First-principles data

ScTaAg in P4/nmm, no. 129 by r2SCAN -> states at the Fermi level per eV per atom of its element (Sc 3d) 0.69, states at the Fermi level per eV per atom of its element (Ta 5d) 0.63, states at the Fermi level per eV per atom of its element (Ag 4d) 0.025
SrRhGa4Ge2 in P4/mmm, no. 123 by r2SCAN -> states at the Fermi level per eV per atom of its element (Sr 4d) 0.13, states at the Fermi level per eV per atom of its element (Rh 4d) 0.17, states at the Fermi level per eV per atom of its element (Ga 4s) 0.075, states at the Fermi level per eV per atom of its element (Ga 4p) 0.18, states at the Fermi level per eV per atom of its element (Ge 4s) 0.025, states at the Fermi level per eV per atom of its element (Ge 4p) 0.19
HoCu2Si2 in I4/mmm, no. 139 by r2SCAN -> states at the Fermi level per eV per atom of its element (Ho 5d) 0.37, states at the Fermi level per eV per atom of its element (Cu 3d) 0.080, states at the Fermi level per eV per atom of its element (Si 3p) 0.22
Ba2AgIn2 in C2/m, no. 12 by r2SCAN -> states at the Fermi level per eV per atom of its element (Ba 5d) 0.67, states at the Fermi level per eV per atom of its element (Ag 4d) 0.066, states at the Fermi level per eV per atom of its element (In 5s) 0.040, states at the Fermi level per eV per atom of its element (In 5p) 1.06
C10H8AgN2O10V4 in P-1, no. 2 by r2SCAN+rVV10 -> states at the Fermi level per eV per atom of its element (Ag 4d) 0.001, states at the Fermi level per eV per atom of its element (V 3d) 0.48, states at the Fermi level per eV per atom of its element (C 2p) 0.00, states at the Fermi level per eV per atom of its element (O 2p) 0.030, states at the Fermi level per eV per atom of its element (N 2p) 0.00, states at the Fermi level per eV per atom of its element (H 1s) 0.00
Sc3Zr2In4 in C2/m by r2SCAN -> states at the Fermi level per eV per atom of its element (Sc 3d) 0.70, states at the Fermi level per eV per atom of its element (Zr 4d) 0.88, states at the Fermi level per eV per atom of its element (In 5s) 0.013, states at the Fermi level per eV per atom of its element (In 5p) 0.19
CoZn in P4/mmm, no. 123 by r2SCAN -> states at the Fermi level per eV per atom of its element (Co 3d) 0.97, states at the Fermi level per eV per atom of its element (Zn 3d) 0.009
PdPt2 in I4/mmm, no. 139 by r2SCAN -> states at the Fermi level per eV per atom of its element (Pd 4d) 1.45, states at the Fermi level per eV per atom of its element (Pt 5d) 1.50
HfZr4Ag in P4/mmm, no. 123 by r2SCAN -> states at the Fermi level per eV per atom of its element (Hf 5d) 1.20, states at the Fermi level per eV per atom of its element (Zr 4d) 1.10, states at the Fermi level per eV per atom of its element (Ag 4d) 0.043
MgAl2 in P63/mmc, no. 194 by r2SCAN -> states at the Fermi level per eV per atom of its element (Al 3p) 0.29
Ba5YS6 in C2/m by r2SCAN+rVV10 -> states at the Fermi level per eV per atom of its element (Ba 5d) 0.39, states at the Fermi level per eV per atom of its element (Y 4d) 0.39, states at the Fermi level per eV per atom of its element (S 3p) 0.023
Mg6Sn5Bi in Immm, no. 71 by r2SCAN -> states at the Fermi level per eV per atom of its element (Sn 5s) 0.077, states at the Fermi level per eV per atom of its element (Sn 5p) 0.51, states at the Fermi level per eV per atom of its element (Bi 6s) 0.035, states at the Fermi level per eV per atom of its element (Bi 6p) 0.42
Ca3Cu4Al2 in C2/m, no. 12 by r2SCAN -> states at the Fermi level per eV per atom of its element (Ca 3d) 0.41, states at the Fermi level per eV per atom of its element (Cu 3d) 0.11, states at the Fermi level per eV per atom of its element (Al 3p) 0.85
Mg3Ni6Si2 in Im-3m, no. 229 by r2SCAN -> states at the Fermi level per eV per atom of its element (Ni 3d) 0.50, states at the Fermi level per eV per atom of its element (Si 3p) 0.36
Hf2VZn in P4/mmm, no. 123 by r2SCAN -> states at the Fermi level per eV per atom of its element (Hf 5d) 0.42, states at the Fermi level per eV per atom of its element (V 3d) 0.35, states at the Fermi level per eV per atom of its element (Zn 3d) 0.008
HoNi2Ge2 in I4/mmm by r2SCAN -> states at the Fermi level per eV per atom of its element (Ho 5d) 0.66, states at the Fermi level per eV per atom of its element (Ni 3d) 0.76, states at the Fermi level per eV per atom of its element (Ge 4s) 0.038, states at the Fermi level per eV per atom of its element (Ge 4p) 0.31